First-principles data

Task: estimate the LDA result for an atomically thin sheet of rhombohedral cadmium chloride (R-3m) (N = 2 layers) (remark: doubtful).
Answer: m_h* (harmonic average over directions) 1.051 mₑ

Q: What does r²SCAN give for Cd4SbAsBr2 (I-4)?
A: The m_h* (harmonic average over directions) is 0.875 mₑ.

Task: estimate the rev-vdW-DF2 result for monoclinic C2HgN2Se2 (C2/m) (at p = 1 GPa).
Answer: m_h* (harmonic average over directions) 0.877 mₑ

Q: What does BEEF-vdW give for orthorhombic LuGaTe3 (Cmc21)?
A: The m_h* (harmonic average over directions) is 0.341 mₑ.

Q: What does PBEsol give for B8P6SbAs (Amm2) (-3.6% uniaxial strain along [001], other dimensions held)?
A: The m_h* (harmonic average over directions) is 0.417 mₑ, the strain energy is 16.20 meV per atom and the σ (uniaxial, tension positive) is -11.55 GPa.

Task: estimate the GLLB-SC result for tetragonal ordered Cd0.5Hg0.25Zn0.25Se (P-4m2).
Answer: m_h* (harmonic average over directions) 0.170 mₑ

Q: What does r²SCAN give for rhombohedral Ga3VO7 (R3m)?
A: The m_h* (harmonic average over directions) is 2.028 mₑ.

Q: What does PBEsol give for tetragonal Pb4ZnS5 (I4) (remark: doubtful)?
A: The m_h* (harmonic average over directions) is 0.416 mₑ.

Task: estimate the LDA+U result for tetragonal LiBiTi2O6 (P4mm) (remark: doubtful: it relaxed to a cell whose proportions differ from the given one's by over 8%).
Answer: m_h* (harmonic average over directions) 0.497 mₑ, C11 267.3 GPa, C12 58.03 GPa, C13 84.99 GPa and C33 64.68 GPa

Task: estimate the PBEsol result for monoclinic IrAuS4 (P2/m).
Answer: m_h* (harmonic average over directions) 0.511 mₑ, Hill shear modulus 47.41 GPa, VRH Young's modulus 114.1 GPa, Hill-averaged Poisson ratio 0.203 and longitudinal wave velocity of the polycrystalline aggregate 4.026 km/s

Q: What does r²SCAN give for monoclinic ordered Cs0.25Rb0.25K0.5Cl (P2/m) (remark: doubtful)?
A: The m_h* (harmonic average over directions) is 1.916 mₑ.

Task: estimate the OFR2 result for monoclinic SrSe4 (C2/c).
Answer: m_h* (harmonic average over directions) 0.591 mₑ